ZrTiZn<sub>2</sub> [Fm-3m, No. 225] by DFT-r2SCAN -> volume of the unit cell 269.1 Å³, number of atoms in the cell 16
ZrTiNbSb [I4/mmm, No. 139] by DFT-r2SCAN -> unit cell volume (Z = 4) 314.7 Å³, volume per atom 19.67 Å³
Sr<sub>2</sub>CuPd<sub>3</sub>P<sub>4</sub> [P-4m2, No. 115] by DFT-r2SCAN -> unit cell volume 179.2 Å³, number of formula units Z 1
Li<sub>2</sub>PbZn<sub>3</sub>Cl<sub>12</sub> [P2/m, No. 10] by rev-vdW-DF2 -> unit cell volume (Z = 2) 864.7 Å³
Mn2As [F-43m] by DFT-PBEsol (remark: doubtful) -> volume of the unit cell (12 atoms) 162.8 Å³
Ga2PSb [R3m] by PET-MAD-S 1.6 (machine-learned potential) -> unit cell volume (hexagonal axes) 293.2 Å³, number of atoms in the cell 12
rhombohedral AlF<sub>3</sub> by SevenNet-l3i5 (machine-learned potential) -> unit-cell volume (hexagonal axes) 277.1 Å³, number of atoms in the cell 24, volume per atom 11.55 Å³
CdMn<sub>3</sub>S<sub>4</sub> [I-42m, No. 121] by DFT-r2SCAN -> conventional cell volume (16 atoms) 357.4 Å³, volume per atom 22.34 Å³
Ge3Sb4 [P31c] by DFT-PBEsol -> unit cell volume (28 atoms) 848.2 Å³
thortveitite-type Y<sub>2</sub>Si<sub>2</sub>O<sub>7</sub> by MACE-MPA-0 (machine-learned potential) -> unit cell volume 296.0 Å³, number of atoms in the cell 22, volume per atom 13.45 Å³
Ag₂CdGeSeS₃ [Cm] by r2SCAN+rVV10 -> volume of the conventional unit cell (16 atoms) 373.8 Å³, volume per atom 23.36 Å³
CrAlH6 [R-3] by HSE12s -> conventional cell volume (hexagonal axes, 24 atoms) 205.0 Å³
InGa<sub>4</sub>P<sub>3</sub>Sb<sub>2</sub> [R3m, No. 160] by DFT-r2SCAN -> unit-cell volume (hexagonal axes) 741.1 Å³, number of formula units Z 3
K2TiO3 [Cmcm] by DFT-PBE -> unit cell volume (Z = 4) 393.8 Å³, volume per atom 16.41 Å³
NiSnTe<sub>3</sub> [Pnma, No. 62] by r2SCAN+rVV10 -> unit cell volume 526.4 Å³, number of formula units Z 4
Cd<sub>2</sub>HgSeTe<sub>2</sub> [I-4m2, No. 119] by PET-OMAD-S (machine-learned potential) -> volume of the unit cell 386.9 Å³, number of atoms in the cell 12
Ag<sub>2</sub>MoO<sub>4</sub> [Fd-3m, No. 227] by DFT-r2SCAN -> volume of the unit cell 804.7 Å³, number of formula units Z 8
inverse Heusler CrFe<sub>2</sub>Ga by DFT-r2SCAN -> volume of the unit cell 201.4 Å³, number of atoms in the cell 16, volume per atom 12.59 Å³
Ag<sub>2</sub>InBiCl<sub>6</sub> [R3, No. 146] by DFT-PBEsol -> cell volume (hexagonal axes) 811.5 Å³, number of formula units Z 3
AgAuSn [I4/mmm] by MACE-MPA-0 (machine-learned potential) -> cell volume (12 atoms) 254.4 Å³
BaHfWN<sub>4</sub> [P2<sub>1</sub>/m, No. 11] by DFT-HSE06 -> unit cell volume (Z = 2) 235.1 Å³
RbSrSi<sub>2</sub>NH<sub>6</sub>F<sub>22</sub> [P1, No. 1] by DFT-r2SCAN -> cell volume V (66 atoms) 851.4 Å³
MoMn<sub>3</sub>AlAs<sub>4</sub> [P2<sub>1</sub>/m, No. 11] by r2SCAN+rVV10 -> conventional cell volume (36 atoms) 590.8 Å³
MgCl<sub>2</sub>·2H<sub>2</sub>O [C2/m, No. 12] by r2SCAN+rVV10 -> unit cell volume 218.7 Å³, number of formula units Z 2
Li<sub>3</sub>SI [R3, No. 146] by r2SCAN+D4 -> unit-cell volume (hexagonal axes, 15 atoms) 314.3 Å³
SrCuSb2 [P4/nmm] by DFT-r2SCAN -> unit cell volume 211.4 Å³, number of atoms in the cell 8, volume per atom 26.43 Å³
AgInTe<sub>2</sub> chalcopyrite by PET-OMAD-S (machine-learned potential) -> cell volume (Z = 4) 530.6 Å³
CsKS [P4/nmm, No. 129] by HSEsol -> unit cell volume (6 atoms) 207.6 Å³
TaB<sub>17</sub>N<sub>18</sub> [Cm, No. 8] by HSE06+D3 -> unit-cell volume 655.2 Å³, number of atoms in the cell 72
Nb<sub>3</sub>ZnIn<sub>2</sub> [P4/mmm, No. 123] by PET-OMat-S (machine-learned potential) -> conventional cell volume 111.8 Å³, number of atoms in the cell 6
FeSc<sub>3</sub>O<sub>6</sub> [Ia-3, No. 206] by DFT-HSE06 -> volume of the unit cell 920.0 Å³, number of formula units Z 8
Pd<sub>2</sub>AgAuSb<sub>8</sub> [I4/mmm, No. 139] by rMS-RPBEl -> unit cell volume (24 atoms) 597.6 Å³